Computed values

ordered In0.5Al0.5Se (I4/mcm) was studied in r2SCAN+rVV10, where its 1D u_rms(In) at 298 K equals 0.138 Å, its 1D u_rms(Al) at 298 K equals 0.105 Å and its 1D u_rms(Se) at 298 K equals 0.104 Å.
Within DFT-HSE06, CuMgInTe3 (Cm) is found to have a theoretical Eg^dir of 1.36 eV.